First-principles data

We ran r2SCAN+rVV10 on LiAl$_{2}$Se$_{3}$I (space group #8) and found that its density is 3.84 g/cm³, its energy above competing phases is 17 meV/atom and its cohesive energy is 3.75 eV/atom. We ran r²SCAN on the Er-Y-Ir compound ErYIr$_{2}$ (space group #225) (remark: 4f moments left out; the magnetic order is undecided) and found that its largest atomic moment is 0.21 μB, its magnetisation is 0.00 T, its size of the spin polarisation at Fermi level is 0.0 % and its lead of parallel spins over the best other order is -3 meV per magnetic atom. We ran r²SCAN on K$_{2}$Zn(CO$_{3}$)$_{2}$ (space group #81) and found that its net moment is 0.00 μB/atom. We ran r²SCAN on GdSn2 (space group Cmcm) and found that its shear modulus is 40 GPa and its Young's modulus is 98 GPa. When RhF$_{7}$ (rhodium fluoride) (space group #42) is calculated with r²SCAN, the largest atomic moment is 0.86 μB, the magnetisation is 0.00 T and the lead of parallel spins over the best other order is -7 meV per magnetic atom. We ran anisotropic Eliashberg theory in PBEsol on the Ru-Ir-In-Sn compound RuIrInSn$_{3}$ (space group #160) and found that its superconducting temperature by anisotropic Eliashberg theory is 4.5 K. We ran GFN1-xTB (tight binding) on AlGa$_{2}$As$_{3}$ (aluminum gallium arsenide) (space group #156) and found that its lowest optical phonon at the zone centre (negative if imaginary) is 43.60 cm⁻¹. When spinel nickel cobalt sulphide is calculated with r²SCAN, the density is 5.042 g/cm³, the mean distance to the nearest neighbour is 2.182 Å, the lattice constant a is 9.295 Å and the mean distance from Ni to its 4 nearest neighbours is 2.157 Å. Experimentally, it has a = 9.384 Å (spinel). We ran r²SCAN on elemental barium-I and found that its energy of formation is 0.00 eV/atom. We ran HSE on TbBS3 (space group Pna21) (remark: 4f levels left out) and found that its theoretical least direct gap is 3.37 eV. We ran SCAN on caesium silver bismuth chloride double perovskite (space group #225) and found that its theoretical smallest direct gap is 3.005 eV. We ran r²SCAN on rocksalt hafnium(IV) carbide and found that its energy of formation is -1.14 eV/atom. Experiment gives HfC (Fm-3m) a formation enthalpy of -209.6 kJ/mol.